formula & space group & system & method & remark & result \\
\hline
hexagonal Dy$_2$OSeF$_2$ & P6$_3$/m, No. 176 & - & r2SCAN shifted to the HSE06 gap & 4f levels left out & energy at which direct absorption first reaches 1 per micrometre 4.15 eV; calculated offset of the absorption onset above the band gap 0.30 eV; energy at which direct absorption first reaches 10 per micrometre 4.33 eV; linear absorption coefficient (direct transitions, 589 nm) 0.00 per μm; theoretical maximum power conversion efficiency of a 0.5 μm thick solar cell from direct absorption 0.0 % \\
monoclinic PaFe$_2$CoO$_6$ & Pc, No. 7 & - & r2SCAN+U & - & magnetic moment at the Co site 2.58 μB \\
orthorhombic Ta$_3$LaO$_9$ & Pnma, No. 62 & Ta-on-La antisite & r2SCAN with HSE06 band edges & further charges may be stable & (2+/+) level relative to the valence band maximum 3.39 eV; (2+/+) level's depth below the conduction band minimum 0.91 eV; (+/4−) level relative to the valence band maximum 4.08 eV \\
beta-Ta$_2$H & C222, No. 21 & - & r2SCAN & - & second-order elastic constant C$_{44}$ 54.6 GPa; second-order elastic constant C$_{55}$ 81.5 GPa; second-order elastic constant C$_{66}$ 84.3 GPa \\
hexagonal AlInTi$_4$C$_2$ & P-6m2, No. 187 & - & PBEsol & - & elastic stiffness constant C$_{33}$ 273.0 GPa; elastic stiffness constant C$_{44}$ 105.1 GPa; Hill-averaged Poisson ratio 0.187; speed of sound (longitudinal, polycrystalline) 7.478 km/s; polycrystalline transverse sound velocity 4.638 km/s; Debye temperature derived from elastic moduli 629.5 K \\
orthorhombic Cu$_2$SrGeSe$_4$ & Ama2, No. 40 & - & r2SCAN & - & strongest IR peak position 258 cm⁻¹; intensity of the strongest infrared line 154 km/mol; total infrared intensity 1092 km/mol; highest longitudinal-optic (LO) polar mode frequency 284 cm⁻¹ \\
cubic ZrN(100) with a cubic BaF$_2$(111) overlayer & - & - & r2SCAN+rVV10 & this method missed its lab check & zero-frequency relative permittivity of the film's bulk crystal in the out-of-plane direction 7.33; optical dielectric constant of the film's bulk crystal along the film normal 2.30 \\
cubic Ti$_4$SiC$_3$ & Pm-3m, No. 221 & - & HSE06 & - & calculated band-gap energy 0.00 eV \\
tetragonal GaNi$_4$Sc$_2$Ge$_3$ & P-4m2, No. 115 & - & r2SCAN & - & Sc-site V$_{zz}$ 1.95 ×10²¹ V/m²; Sc quadrupolar asymmetry parameter η$_Q$ 0.39; abs(C$_Q$) for Sc 10.4 MHz; highest Sc NQR frequency 2.19 MHz; Ga-site V$_{zz}$ -4.62 ×10²¹ V/m²; Ga quadrupolar asymmetry parameter η$_Q$ 0.00 \\
monoclinic Fe$_3$(SO$_4$)$_4$·2H$_2$O & P2$_1$/c, No. 14 & - & r2SCAN+U & - & second-order elastic constant C$_{44}$ 40.8 GPa; second-order elastic constant C$_{55}$ 47.8 GPa; second-order elastic constant C$_{66}$ 36.6 GPa; second-order elastic constant C$_{15}$ 8.7 GPa; second-order elastic constant C$_{25}$ 6.2 GPa; second-order elastic constant C$_{35}$ 6.3 GPa \\
monoclinic Cr$_3$MoNbC$_2$ & Cm, No. 8 & ε_[001] = +2%, uniaxial & PBEsol & - & V/N 10.6 Å^3/atom \\
hexagonal TiTe & P-6m2, No. 187 & - & r2SCAN & - & real part of the dielectric constant at a wavelength of 633 nm 9.1; imaginary relative permittivity (2nk) at 633 nm 18 \\